DFT results

DFT-PBEsol run on Ir4SiGe in Pmn21, on the lattice of Co4SiGe finished: bulk modulus = 876 GPa
MACE-MPA-0 (machine-learned potential) run on Ni3AgCu2Al2 in Pmmm, on the lattice of Pt3AgCu2Al2 finished: bulk modulus = 67 GPa
DFT (r2SCAN) run on TiCo6Al5 in Cmmm finished: bulk modulus = 178 GPa
r²SCAN+rVV10 run on C16H10FNOS in P-1 finished: bulk modulus = 12 GPa
DFT-PBEsol run on Ti2CuAl5 in Cmmm finished: bulk modulus = 120 GPa
r²SCAN+rVV10 run on TlV3O6(SeO3)2 in P6_3 finished: bulk modulus = 46 GPa
DFT (r2SCAN) run on SrMgSi in P4/nmm finished: bulk modulus = 45 GPa
r²SCAN+rVV10 run on Y4AgSe3 in R-3m finished: bulk modulus = 79 GPa
DFT-PBEsol run on Y2Ru3Si in R-3m finished: bulk modulus = 167 GPa
DFT (r2SCAN) run on Ba4Ag3Sn in Pmm2 finished: bulk modulus = 24 GPa
r²SCAN+U run on NiAsO2 in P1 finished: bulk modulus = 82 GPa
MACE-MPA-0 (machine-learned potential) run on Au4AgCuAl2 in R-3m finished: bulk modulus = 120 GPa